First-principles data

Calculations on potassium calcium molybdenum chloride (KCaMoCl6) in P-31c, no. 163 with r2SCAN + SOC yield a magnetocrystalline anisotropy K of -0.017 MJ/m³, a MAE of -0.028 meV per magnetic atom and a spin contribution to the magnetization of 0.13 T.
With r2SCAN, we obtain for barium platinum germanide (BaPtGe) in P213, no. 198 (remark: metallic, and in good metals electrons carry most of the heat) a κ_el at 300 K from the Wiedemann–Franz relation of 20 W/m-K, a bulk modulus divided by modulus of rigidity of 2.95, a longitudinal elastic wave velocity (v_l) of 3.52 km/s, a transverse wave speed c_T of 1.70 km/s, an average elastic wave velocity v_m of 1.91 km/s, a Debye temp. of 192 K and a κ_L,min of 0.44 W/m-K.
With HSE06, we obtain for zircon-type HfSiO4 ([001] axis strained uniaxially by +0.5%) a computed energy band gap of 7.23 eV. Experimentally, unstrained HfSiO4 (amorphous) has a band gap of 6.0 eV.
Calculations on CdAlSbTe in R3m, no. 160 with an optimally tuned hybrid (PBE-based, with a spin-orbit correction) yield a min. direct gap minus E_g (optimally tuned hybrid DFT) of 0.00 eV.
Calculations on C10H18O10Sr in P-1 with r2SCAN+rVV10 shifted to the HSE06 gap yield a static refractive index n(0) of 1.56, an optical permittivity ε_opt of 2.44, a real refractive index (589 nm) of 1.57, a double refraction at long wavelengths of 0.077, a Δn at 589 nm of 0.081 and a V_d of 67.
With r2SCAN, we obtain for a neutral C monovacancy (v_C) in V2AlC MAX phase in P63/mmc, no. 194 (C-rich) a ΔE_f without atomic relaxation of 2.58 eV and a total moment difference (final − initial) of 0.0 Bohr magnetons.
With r2SCAN, we obtain for barium strontium rhodium oxide (Ba3SrRhO6) in R-3c, no. 167 (T = 300 K) a median phonon MFP for thermal transport of 22 nm, a median v_g of heat-carrying phonons of 2.5 km/s and a median heat-carrier lifetime of 8.7 ps.
Calculations on interstitial H (H_i) in Ag6W3O8(TeO3)4 in C2/c, no. 15 with HSE06 yield a transition level ε(1+/1-) measured from the VBM of 2.88 eV and a transition level ε(1+/1-) measured down from the CBM of 1.01 eV.
With HSE06, we obtain for strontium lead neptunium oxide (SrPb2NpO6) in R3, no. 146 a computed minimum direct energy gap of 3.47 eV.
Calculations on Sr2HgO2At2 in C2/m, no. 12 with r2SCAN+rVV10 yield a magnitude of e²qQ/h at the O site of 7.65 MHz, a highest zero-field quadrupole resonance frequency of the O nuclei of 2.30 MHz and an EFG V_zz (At) of 16.7 ×10²¹ V/m².
With r2SCAN, we obtain for half-Heusler YPdBi a C11 of 139 GPa, a C12 of 60.4 GPa and a C44 of 44.1 GPa.
Calculations on intermetallic La2Pd9Ga in Cmmm, no. 65 with r2SCAN yield an imaginary part of the interband dielectric function at 3 eV of 12 and an imaginary part of the interband dielectric function at 5 eV of 6.8.
With r2SCAN with HSE06 band edges, we obtain for C substituting for O (C_O) in La2Ta3O8S2 in Pnnm, no. 58 (Wyckoff site 4g, x = 0.13, y = 0.55, z = 0) (remark: further charges may be stable) an emission FWHM at 300 K for electron capture in charge state -1 of 0.40 eV.
With HSE06, we obtain for intermetallic Ca3Sn2 in P43212, no. 96 a computed minimum direct energy gap of 0.78 eV, a computed band gap with SOC of 0.46 eV and a computed lowest direct bandgap including spin-orbit interaction of 0.76 eV.
With RPBE, we obtain for calcium palladium antimonide (Ca2Pd2Sb) in Fdd2, no. 43 (slab: large) (remark: −3.05 eV and −3.25 eV on other faces) a RPBE adsorption energy difference (OH minus OOH) of -3.516 eV.
Calculations on intermetallic Sr4Ag3Sn in Pmm2, no. 25 with r2SCAN yield a C11 of 38.8 GPa, a C12 of 24.5 GPa, a C13 of 21.9 GPa, a C22 of 57.2 GPa, a C23 of 21.4 GPa and a C33 of 47.8 GPa.
Calculations on conduction electrons in calcium platinum oxide (Ca6PtO8) in Fm-3m, no. 225 with HSE06 + SOC yield a largest ratio of power factor to scattering time at 300 K of 10 ×10¹⁰ W/(m K² s), a largest ratio of power factor to scattering time at 600 K of 25 ×10¹⁰ W/(m K² s) and a largest ratio of power factor to scattering time at 900 K of 38 ×10¹⁰ W/(m K² s).
With GW (G₀W₀@r2SCAN), we obtain for thallium tungsten chloride (Tl2WCl6) in I4/mmm, no. 139 a renormalisation factor Z at the valence-band maximum of 0.76 and a quasiparticle residue at the bottom of the conduction band of 0.75.
With r2SCAN, we obtain for cesium scandium oxide (CsScO2) in I-42d, no. 122 a valence-band hole effective mass within the ab plane of 2.0 m0 and a hole effective mass along the c axis of 2.9 m0.
Calculations on C16H12N2O2 in P21/c, no. 14 with r2SCAN+rVV10 yield an effective electron mass in the b direction of 5.4 m0 and an effective electron mass in the a direction of 7.3 m0.
Calculations on intermetallic Y4CuBi in P21/m, no. 11 with r2SCAN yield a magnitude of e²qQ/h at the Bi site of 226 MHz and a highest zero-field quadrupole resonance frequency of the Bi nuclei of 37.5 MHz.
With LDA, we obtain for Pb4S3Te in Amm2 (remark: doubtful) a mean atomic volume of 26.9 A^3/atom.
Calculations on NbAgCo4 in F-43m with BEEF-vdW (remark: doubtful) yield a ΔE_f of 0.05 eV/atom.
Calculations on IBrCl2 in P-1, no. 2 (8 GPa) with r2SCAN+D3(BJ) yield a mean atomic volume of 24.2 A^3/atom.